Simulation summary

| formula | space group | theory | result |
|---|---|---|---|
| InAlS3 | R3m | PET-OMat-S+D3(BJ) (machine-learned potential) | lowest optical phonon frequency at Γ (imaginary shown as negative) 49.68 cm⁻¹ |
| NaBiTe2 | R-3m | GAM | lowest optical phonon frequency at Γ (imaginary shown as negative) 29.33 cm⁻¹ |
| NaZnAsO4·2H2O | P-1 | r2SCAN shifted to the HSE06 gap | refractive index n (λ → ∞) 1.61; electronic dielectric constant 2.58; refractive index at a wavelength of 589 nm 1.62; birefringence Δn at long wavelengths 0.038; 589 nm birefringence 0.039; Abbe number 50 |
| YAgAuSi2 | I-4m2 | DFT (r2SCAN) | total DOS at the Fermi energy calculated with SOC 0.20 per eV per atom |